According to a learned potential, harmonic, at constant volume, without any electrons' part, on a structure that the potential relaxed and DFT didn't, AuSbF₆ (No. 2) has a constant-volume heat capacity C_V at 298 K (MLIP, harmonic approximation) of 162.4 J/(mol K). According to a learned potential, harmonic, at constant volume, without any electrons' part, on a structure that the potential relaxed and DFT didn't, Ge₃SiO₈ (No. 14) has a constant-volume heat capacity C_V at 298 K (MLIP, harmonic approximation) of 188 J/(mol K). According to PET-MAD, harmonic, at constant volume, on a structure that the potential relaxed and DFT didn't, W₅SrSi₃ (No. 51) has a constant-volume heat capacity C_V at 298 K (MLIP, harmonic approximation) of 207.9 J/(mol K). At the a learned potential, harmonic, at constant volume, on a structure that the potential relaxed and DFT didn't level, Pt₈Si₃B (No. 8) (element: B) shows a constant-volume heat capacity C_V at 298 K (MLIP, harmonic approximation) of 269 J/(mol K). At the PET-MAD, harmonic, at constant volume, on a structure that the potential relaxed and DFT didn't level, Ge2SiP4 (Pnma) shows a constant-volume heat capacity C_V at 298 K (MLIP, harmonic approximation) of 149.8 J/(mol K). At the PET-MAD, harmonic, at constant volume, on a structure that the potential relaxed and DFT didn't level, Ga₂ScN₃ (No. 44) shows a constant-volume heat capacity C_V at 298 K (MLIP, harmonic approximation) of 108.6 J/(mol K). According to a learned potential, harmonic, at constant volume, on a structure that the potential relaxed and DFT didn't, CaCrP2O7 (P21/c) (element: Ca) has a constant-volume heat capacity C_V at 298 K (MLIP, harmonic approximation) of 178 J/(mol K). According to a learned potential, harmonic, at constant volume, on a structure that the potential relaxed and DFT didn't, potassium ferrite (KFeO₂) (No. 33) has a constant-volume heat capacity C_V at 298 K (MLIP, harmonic approximation) of 81.6 J/(mol K).